Simulation summary

DFT-r2SCAN gives NiRu (space group P4/mmm) a cell volume V (Z = 1) of 24.11 Å³.
r2SCAN+rVV10 predicts that CaCuScTe3 (space group C2/m) has a cell volume V (24 atoms) of 643.0 Å³.